DFT results

When Pt4Sb (Imma) is calculated with r2SCAN, the energy above hull is 114 meV/atom, the cohesive energy is 5.15 eV/atom, the states at Fermi level is 0.50 per eV per atom, the unenhanced Sommerfeld coefficient is 5.90 mJ/(mol K²), the density is 17.83 g/cm³ and the formation energy with spin-orbit coupling is -0.058 eV/atom. When GaMg3Pd4 (I4/mmm) is calculated with r2SCAN, the energy above hull is 1 meV/atom, the cohesive energy is 3.76 eV/atom, the states at Fermi level is 0.40 per eV per atom, the unenhanced Sommerfeld coefficient is 7.60 mJ/(mol K²) and the density is 7.71 g/cm³.